DFT results

Q: What does r2SCAN give for In2PBi [I-42d]?
A: The volume of the conventional unit cell is 502.8 Å³ and the number of formula units Z is 4.

Q: What does CHGNet 0.3.0 (machine-learned potential) give for NaCdCl3 [Pm-3m]?
A: The volume of the conventional unit cell is 144.7 Å³ and the number of formula units Z is 1.